Within r2SCAN, PtZnIn (P-62m) is found to have a hyperbolic bandwidth of 0.00 eV and an interband ε_2 averaged over 800–2500 nm of 72.

Within HSE06, Cs₃Fe₂Br₉ (R-3c) is found to have a calculated band-gap energy of 2.68 eV.

FeCr₃(PO₄)₆ (P1) was studied in r2SCAN+U, where its calculated band gap of the insulating spin channel equals 2.43 eV.

Within r2SCAN, ordered Mg₀.₂₅Cd₀.₅Zn₀.₂₅O (Imma) (calculated at 300 K) is found to have a cubic-to-harmonic force ratio in percent at classical thermal displacements of 18, a % of heat-carrying phonon scattering from 4ph processes of 11 and a Wigner coherence term as a percentage of total κ_L of 13.

Within MACE-MPA-0+D3(BJ) (machine-learned potential), LiThNSe (R-3m) (strained +6.75% in shear between [11-20] and [1-100]) (remark: without LO-TO splitting) is found to have a highest-frequency Γ mode without LO–TO splitting of 552 cm-1.

YCo₂AlC (Cmcm) was studied in r2SCAN, where its interband imaginary permittivity ε″ at 0.5 eV equals 46, its interband imaginary permittivity ε″ at 0.75 eV equals 32, its interband imaginary permittivity ε″ at 1 eV equals 26, its interband imaginary permittivity ε″ at 1.25 eV equals 23, its interband imaginary permittivity ε″ at 1.5 eV equals 20 and its interband imaginary permittivity ε″ at 2 eV equals 19.

Sc5MgZr2 (P-1) was studied in r2SCAN, where its Sc 3d electron count per atom (filled states) equals 1.9, its mean energy of the filled scandium 3d states measured from the Fermi level equals -0.87 eV, its Zr 4d electron count per atom (filled states) equals 3.4 and its mean energy of the filled zirconium 4d states measured from the Fermi level equals -1.00 eV.

NdCu₄Au (F-43m) was studied in r2SCAN, where its principal EFG component V_zz at the Nd site equals 0.00 ×10²¹ V/m², its principal EFG component V_zz at the Cu site equals -3.79 ×10²¹ V/m², its Cu quadrupolar asymmetry parameter η_Q equals 0.00, its absolute value of the nuclear quadrupole coupling constant of copper equals 20.2 MHz, its position of the highest-frequency peak in the copper NQR spectrum equals 10.1 MHz and its principal EFG component V_zz at the Au site equals 0.00 ×10²¹ V/m².